Calculated properties

compound  space group  expt.  functional  result
Pr4Co3O10  I4/mmm  -  r2SCAN+U  cell volume per atom 12.0 Å³/atom
PuNi3-type ThFe3  -  -  r2SCAN, from the Fermi surface  average plasma frequency 2.92 eV
lanthanum diiodide  I4/mmm  resistivity = 64 μΩ cm (polycrystal, 298 K, AC potential drop)  r²SCAN  electron-phonon resistivity at 300 K 65.9 μΩ·cm
KXeTeF7  Cmcm  -  r²SCAN  cell volume per atom 21.5 Å³/atom